Computed values

crystal & symmetry & method & result \\
\hline
NHS2O4F2 & P21 & r²SCAN+rVV10 & number of 2p electrons per oxygen atom in filled states 4.7; occupied O 2p band center relative to the valence band maximum -2.19 eV; number of 2p electrons per fluorine atom in filled states 5.4; occupied F 2p band center relative to the valence band maximum -4.57 eV \\
C6H5O3N & P21/m & r²SCAN+rVV10 & number of 2p electrons per carbon atom in filled states 2.7; occupied C 2p band center relative to the valence band maximum -5.30 eV; number of 1s electrons per hydrogen atom in filled states 0.6; occupied H 1s band center relative to the valence band maximum -6.26 eV; number of 2p electrons per oxygen atom in filled states 4.6; occupied O 2p band center relative to the valence band maximum -3.49 eV \\